## hexagonal Sn$_{3}$La$_{5}$Br in P6$_{3}$/mcm, #193
PBE results
unit cell volume: 573.3 Å³
number of atoms in the cell: 18

## NiAs-type SnPt
mBEEF results
unit cell volume (4 atoms): 78.92 Å³

## orthorhombic Al$_{2}$Ni$_{3}$Y in Cmmm, #65
PBEsol results
unit cell volume: 174.2 Å³
number of atoms in the cell: 12

## monoclinic GaIn$_{2}$Sc$_{2}$N$_{5}$ in C2/m, #12
r2SCAN results
unit cell volume: 230.4 Å³
number of formula units Z: 2